Calculated properties

Crystal & Symmetry & Theory & Result \\
\hline
monoclinic CuHgZnAlTe$_{4}$ & Pc, no. 7 & r2SCAN+rVV10 & total spin moment 0.00 μB per formula unit \\
tetragonal NiAuTe & I4/mmm, no. 139 & r2SCAN+rVV10 & net magnetic moment 0.00 μB per formula unit \\
rhombohedral BiSb$_{2}$TeBr & R3m, no. 160 & rev-vdW-DF2 & total magnetic moment per formula unit 0.00 μB \\
Rb2CrF4 & P4/mmm & HSE06 hybrid DFT & total magnetic moment 0.00 μB/formula unit \\
Cs2HgO2 & I4/mmm & r2SCAN meta-GGA & total spin moment 0.00 μB/formula unit \\
orthorhombic HfZr$_{2}$O & Pnna, no. 52 & r2SCAN+rVV10 & total magnetic moment 0.00 μB/formula unit \\
orthorhombic Rb$_{4}$Sr$_{2}$Ta$_{3}$NbO$_{14}$ & Amm2, no. 38 & r2SCAN meta-GGA & total magnetic moment 0.00 μB per formula unit \\
tetragonal W$_{4}$Tc & I4/m, no. 87 & revTPSS & total spin moment 0.00 μB/formula unit \\